DFT results

monoclinic Li3(TeO3)(OH) (P2_1/m); r²SCAN+rVV10 and r²SCAN; Fröhlich coupling constant α for holes 4.34; hole-polaron binding energy Eb 338 meV; effective longitudinal optical phonon frequency 73 meV